DFT results

Li2Ti2RhIrGa2 [P-4m2] by DFT-r2SCAN -> net magnetic moment per formula unit 1.63 μB